We ran r2SCAN+rVV10 on C32H32N2O2 (P-1) and found that its cell volume (Z = 1) is 610.6 Å³.

We ran DFT (LDA) on C14 Mn2Zr (P6_3/mmc) and found that its volume of the unit cell (Z = 4) is 160.3 Å³.

When TiZrBa2O6 (Fm-3m) is calculated with DFT-PBE, the volume of the conventional unit cell (40 atoms) is 561.5 Å³.

When HFeO2 (Cm) is calculated with DFT-PBEsol, the cell volume V (Z = 2) is 72.12 Å³ and the volume per atom is 9.015 Å³.